Formula  Space group  Theory  Resistivity–mean free path product along the worst axis [×10⁻¹⁶ Ω m²]
monoclinic PtCa2Ge2  C2/m, monoclinic  r2SCAN  64.3
orthorhombic Ni5HoGe3  Pnma, orthorhombic  r2SCAN  37.8
Ti3NiIr2GaAl2  Amm2  r2SCAN  165
monoclinic Zn3Au2La2  C2/m, monoclinic  r2SCAN  23.2
monoclinic Pt8Mn2Ta  C2/m, monoclinic  r2SCAN  36.0